First-principles data

When Cl1 Dy2 I1 O2 (Cmcm) is calculated with PBE, the cell volume V (24 atoms) is 620.4 Å³.
We ran r2SCAN on As26 Ga27 N1 (F-43m) and found that its cell volume V (216 atoms) is 4802 Å³ and its volume per atom is 22.23 Å³.